First-principles data

Na1 O4 V1 Zn1 [I-4] was studied in r²SCAN, where its m* of holes parallel to the (001) plane equals 3.2 m_e and its m*h,∥c equals 24 m_e. Within r²SCAN, K1 O9 P3 Zn1 [R3] is found to have a m* of holes parallel to the (001) plane of 18 m_e and a m*h,∥c of 18 m_e.